{"formula": "BaMg2ZnGe", "sg": "I4mm, #107", "xc": "r²SCAN", "bulk modulus [GPa]": 44}
{"formula": "Na2LiBe2F7", "sg": "P-421m", "xc": "r²SCAN", "bulk modulus [GPa]": 42}
{"formula": "La2CoIn8", "sg": "P4/mmm", "xc": "r²SCAN", "bulk modulus [GPa]": 59}
{"formula": "CdGe2O5", "sg": "P-1", "xc": "r²SCAN", "bulk modulus [GPa]": 139}
{"formula": "Rh4Ga3Ge", "sg": "P4/mmm, #123", "xc": "r²SCAN", "bulk modulus [GPa]": 203}
{"formula": "Ba3InAlSi2", "sg": "Imm2", "xc": "r²SCAN", "bulk modulus [GPa]": 37}
{"formula": "AuIrTe2", "sg": "R-3m, #166", "xc": "PBEsol", "bulk modulus [GPa]": 89}
{"formula": "RhSi2O(PO4)3", "sg": "P321, #150", "xc": "r²SCAN", "bulk modulus [GPa]": 47}
{"formula": "Ta3Mo5", "sg": "R32", "xc": "EAM (force field)", "bulk modulus [GPa]": 211}
{"formula": "Y4Te3Se2S2", "sg": "C2/m, #12", "xc": "r2SCAN+rVV10", "bulk modulus [GPa]": 53}
{"formula": "Y4Ga3Si", "sg": "Pmm2, #25", "xc": "r²SCAN", "bulk modulus [GPa]": 77}
{"formula": "Ti3VC2Sb2", "sg": "P3m1, #156", "xc": "r²SCAN", "bulk modulus [GPa]": 153}
{"formula": "TaNiPtCu", "sg": "I-4m2", "xc": "r²SCAN", "bulk modulus [GPa]": 241}
{"formula": "Sc2RhCuIn4", "sg": "Amm2, #38", "xc": "r²SCAN", "bulk modulus [GPa]": 97}
{"formula": "Ta2VB4", "sg": "Immm, #71", "xc": "PBEsol", "bulk modulus [GPa]": 297}
{"formula": "CuC6N2H4SCl", "sg": "Ima2, #46", "xc": "r2SCAN+rVV10", "bulk modulus [GPa]": 22}